DFT results

| crystal | symmetry | system | theory | remark | result |
|---|---|---|---|---|---|
| La₂PdGa₂ | C2/m | - | r2SCAN | - | formation enthalpy -0.81 eV atom⁻¹ |
| Ti₄GeN₃ | P6₃/mmc | - | r2SCAN | - | root-mean-square displacement of Ti along one axis at 298 K 0.057 Å; root-mean-square displacement of Ge along one axis at 298 K 0.081 Å; root-mean-square displacement of N along one axis at 298 K 0.059 Å |
| InAl2P2Sb | P3m1 | - | PBEsol | without LO-TO splitting | highest optical phonon frequency at Γ 403 1/cm |
| BaZnF₄ | Cmc2₁ | electron carriers | HSE06 + SOC | - | Seebeck coefficient S at T = 900 K and doping concentration 1e+18 cm⁻³ -552 μV/K; Seebeck coefficient S at T = 900 K and doping concentration 1e+19 cm⁻³ -355 μV/K; Seebeck coefficient S at T = 900 K and doping concentration 1e+20 cm⁻³ -170 μV/K |
| Na₂CdCl₄ | Pbam | hole-type charge carriers | HSE06 + SOC | - | Seebeck coefficient S at T = 600 K and doping concentration 1e+18 cm⁻³ 815 μV/K; Seebeck coefficient S at T = 600 K and doping concentration 1e+19 cm⁻³ 617 μV/K; Seebeck coefficient S at T = 600 K and doping concentration 1e+20 cm⁻³ 419 μV/K; Seebeck coefficient S at T = 600 K and doping concentration 1e+21 cm⁻³ 221 μV/K |
| Nb2Co2Ga | Immm | - | r2SCAN | - | atomic volume 14.2 Å³ per atom |
| Au₂In₂Bi | Cmc2₁ | - | r2SCAN | - | interband contribution to ε2 at 0.5 eV 141; interband contribution to ε2 at 0.75 eV 91; interband contribution to ε2 at 1 eV 86; interband contribution to ε2 at 1.25 eV 63; interband contribution to ε2 at 1.5 eV 44; interband contribution to ε2 at 2 eV 25 |
| RhAl₆Ge₂ | P-62m | - | r2SCAN | - | formation enthalpy -0.25 eV atom⁻¹ |